Simulation summary

GaNb4C3 (space group P63/mmc, no. 194); PBEsol; DOS near E_F (about ±0.4 eV): 0.294 states/eV per atom
NiIr5Si6 (space group C2/m, no. 12); r2SCAN; DOS near E_F (about ±0.4 eV): 0.213 states/eV per atom
Ga3Ti10As3 (space group P-62m, no. 189), neutral Ti self-interstitial (Ti_{i}), 48 atoms per supercell; HSE12; DOS near E_F (about ±0.4 eV): 0.399 states/eV per atom
V2TiSe6, sheet; r2SCAN; DOS near E_F (about ±0.4 eV): 0.370 states/eV per atom; spin polarization ratio near the Fermi energy: 69.52 %; largest local spin magnetic moment μ_spin: 1.342 μ_B
PdCd2Cu2Au2 (space group Pm), 2 + 2 superlattice; r2SCAN; DOS near E_F (about ±0.4 eV): 0.303 states/eV per atom